Computed values

Within DFT (r2SCAN), Ni2PtTi3 (space group P2/m, #10) is found to have a Ti spin moment magnitude (with SOC) of 0.35 μB, a Ni spin moment magnitude (with SOC) of 0.24 μB and a total spin magnetic moment with spin-orbit coupling of 1.76 μB per formula unit.
Within DFT (r2SCAN), Fe3IrRh (space group Cmcm, #63) is found to have a shortest Fe–Fe bond length of 2.52 angstrom, a dNN(Fe–Ir) of 2.59 angstrom and a dNN(Fe–Rh) of 2.59 angstrom.